Calculated properties

Crystal; Space group; Theory; Magnetization M [μB/atom]
ScTi2N3; P63/mmc; r²SCAN; 0.00
Sr2IrSi; Amm2; r²SCAN+rVV10; 0.00